compound  space group  method  remark  result
HfZrTaTe₄Se₂  Cm  rVV10  -  volume of the conventional unit cell 514.4 Å³; number of formula units Z 2
GaAlO3  R32  MACE-MPA-0 (machine-learned potential)  -  volume of the conventional unit cell (hexagonal axes, Z = 6) 280.0 Å³
CaZnOSe  P6₃mc  r2SCAN  -  volume of the conventional unit cell 149.6 Å³; number of atoms in the cell 8
PtS₂  P-3m1  MACE-MPA-0+D3(BJ) (machine-learned potential)  doubtful: it relaxed to a cell whose proportions differ from the given one's by over 8%  volume of the conventional unit cell (3 atoms) 54.80 Å³
LuNbSi  P4/nmm  r2SCAN  -  volume of the conventional unit cell 118.4 Å³; number of formula units Z 2
L12 TaCo₃  -  rSCAN  -  volume of the conventional unit cell (Z = 1) 46.61 Å³
Sr2ZnWO6  Fm-3m  r2SCAN  -  volume of the conventional unit cell (Z = 4) 501.2 Å³
Co₂Zn₃Sb₄  P2₁  r2SCAN+rVV10  -  volume of the conventional unit cell (Z = 8) 1314 Å³
Sr4HfTiO8  C2/m  r2SCAN  -  volume of the conventional unit cell (28 atoms) 402.6 Å³
Zn₃ScAlO₆  R3m  r2SCAN  -  volume of the conventional unit cell (hexagonal axes) 368.6 Å³; number of atoms in the cell 33
Ti₆CN₃  P2₁/m  PBEsol  -  volume of the conventional unit cell (20 atoms) 217.6 Å³
Rb₃NpF₈  I4/mmm  r2SCAN+U  -  volume of the conventional unit cell (24 atoms) 459.1 Å³; volume per atom 19.13 Å³
Ni₂SbTe  P-6m2  r2SCAN  -  volume of the conventional unit cell (Z = 1) 70.84 Å³
In₃GaTe₄  I422  MACE-MPA-0 (machine-learned potential)  -  volume of the conventional unit cell (16 atoms) 520.5 Å³; volume per atom 32.53 Å³
4H-Ag  P63/mmc  PW91  -  volume of the conventional unit cell 71.80 Å³; number of atoms in the cell 4
Fe₂Ni₇  P-31m  PBEsol  -  volume of the conventional unit cell 95.16 Å³; number of atoms in the cell 9
Hf₃TaSe₈  C2/m  PBE+D3(BJ)  -  volume of the conventional unit cell (24 atoms) 557.5 Å³
Mg₂PdAu₈  C2/m  r2SCAN  -  volume of the conventional unit cell (Z = 2) 376.2 Å³
ScCuAuZn  F-43m  r2SCAN  -  volume of the conventional unit cell 255.7 Å³; number of formula units Z 4
BaAuSi₂P₃  P2₁/m  PBEsol  -  volume of the conventional unit cell (Z = 2) 315.4 Å³; volume per atom 22.53 Å³
RbZn₄As₃  P4/mmm  PBEsol  -  volume of the conventional unit cell (Z = 1) 174.5 Å³; volume per atom 21.81 Å³
MgZn2SeTe2  Imm2  AM05  -  volume of the conventional unit cell 333.7 Å³; number of formula units Z 2; volume per atom 27.81 Å³
Hf₂Si  I4/mcm  r2SCAN  -  volume of the conventional unit cell (Z = 4) 222.4 Å³
CuNbTe₂  P2₁/m  optB86b-vdW  -  volume of the conventional unit cell (8 atoms) 178.2 Å³
SrCd₂Si₂  P-3m1  PW91  -  volume of the conventional unit cell 128.9 Å³; number of formula units Z 1
K₂BaSnTe₄  I-42m  r2SCAN+rVV10  -  volume of the conventional unit cell (16 atoms) 590.6 Å³
KBa₁₁Mn₂₃BP₂₄  Cm  HSEsol  -  volume of the conventional unit cell 2534 Å³; number of atoms in the cell 120
CaRh3Si2  P6/mmm  HSE06  -  volume of the conventional unit cell 96.06 Å³; number of formula units Z 1
Mg2ZnTe3  Cc  r2SCAN+rVV10  -  volume of the conventional unit cell (Z = 4) 757.9 Å³; volume per atom 31.58 Å³
CaLa₂CoNi  Pm  HSEsol  -  volume of the conventional unit cell 125.8 Å³; number of atoms in the cell 5
Y₃N₂F₂  R-3m  r2SCAN+D4  -  volume of the conventional unit cell (hexagonal axes) 295.3 Å³; number of atoms in the cell 21
RbK₂OCl  P4/mbm  MACE-MPA-0+D3(BJ) (machine-learned potential)  -  volume of the conventional unit cell (Z = 2) 277.5 Å³